SnSe$_2$/WTe$_2$ bilayer by r2SCAN+rVV10 (remark: unreliable, as it has next to no gap) -> areal binding energy 15.26 meV Å⁻², interfacial distance 3.681 Å, interface dipole 0.343 eV
ZnGeAsP (I212121), holes by HSE06 + spin-orbit coupling -> thermoelectric power (TEP) at 300 K with doping of 1e+18 per cubic centimetre 447 μV/K, thermoelectric power (TEP) at 300 K with doping of 1e+19 per cubic centimetre 258 μV/K, thermoelectric power (TEP) at 300 K with doping of 1e+20 per cubic centimetre 112 μV/K, thermoelectric power (TEP) at 300 K with doping of 1e+21 per cubic centimetre 40 μV/K
MgPd$_4$Ag$_4$ (I4/mmm) by EAM (force field) -> volume per atom 16.4 A^3/atom
Tl$_2$AgAuTe$_2$ (P$\bar{6}$m2) by r2SCAN+rVV10 -> formation energy from the elements -0.20 eV atom⁻¹
Mg$_8$Ir$_2$In (C2/m) by r2SCAN (remark: metallic, and in good metals electrons carry most of the heat) -> B/G ratio 2.50, longitudinal acoustic velocity 3.81 km s⁻¹, shear sound velocity 1.95 km s⁻¹, average sound speed v$_{avg}$ 2.18 km s⁻¹, θ$_D$ 236 K, amorphous limit of the lattice thermal conductivity 0.56 W/mK
RbCaH$_2$F (P4/mmm), ε_[100] = -0.8%, uniaxial by PBEsol (remark: without LO-TO splitting) -> ω$_{max}$(Γ) 1173 1/cm
TiV$_2$Tc$_2$ (I4/mmm) by r2SCAN -> formation energy from the elements -0.48 eV atom⁻¹
In3O3N (R-3m), at 600 K by r2SCAN -> a-axis κ$_{ph}$ within one 100 nm crystallite 4.5 W/mK, single-grain lattice thermal conductivity κ$_l$ (b axis, 100 nm grain) 4.5 W/mK, κ$_L$ along c in a single 100 nm grain 5.0 W/mK
YMgGa$_4$ (P$\bar{6}$m2) by r2SCAN -> imaginary part of the dielectric constant due to interband transitions at 3 eV 17, imaginary part of the dielectric constant due to interband transitions at 5 eV 6.8
YZr$_2$ (Cmcm) by r2SCAN -> unscreened Drude ħω_p 2.60 eV, lowest bare plasma energy over all polarisations 1.56 eV, lowest plasmon frequency 14.78 eV, plasmonic figure of merit −ε′/ε″ at 633 nm 0.17, solar absorptance α$_s$ (opaque) 39 %, visible light transmission (VLT) through a 10 nm film 20 %
YAgIn (P63/mmc) by r2SCAN -> wavelength of the dip in R(λ) 470 nm, R at the reflectance dip 36 %
RbAg3I6 (Cmmm) by PET-OMAD-S (machine-learned potential) -> volume per atom 35.7 A^3/atom
Ca$_2$GeP$_2$ (P2$_1$/c) by r2SCAN -> B/G ratio 1.60, longitudinal acoustic velocity 5.48 km s⁻¹, shear sound velocity 3.20 km s⁻¹, average sound speed v$_{avg}$ 3.55 km s⁻¹, θ$_D$ 373 K, amorphous limit of the lattice thermal conductivity 0.82 W/mK
KBrCl$_2$ (R$\bar{3}$m) by HSE06 -> theoretical band gap 3.78 eV
La2YInO (P4/mmm) by r2SCAN+rVV10 -> 11 component of the elastic stiffness tensor in Voigt notation 139 GPa, 12 component of the elastic stiffness tensor in Voigt notation 26.3 GPa, 13 component of the elastic stiffness tensor in Voigt notation 54.4 GPa, 33 component of the elastic stiffness tensor in Voigt notation 137 GPa, 44 component of the elastic stiffness tensor in Voigt notation 50.0 GPa, 66 component of the elastic stiffness tensor in Voigt notation 24.3 GPa
La$_5$AgSe$_8$ (I$\bar{4}$) by r2SCAN -> ordinary refractive index 2.934, refractive index n$_c$ (E ∥ c) 2.904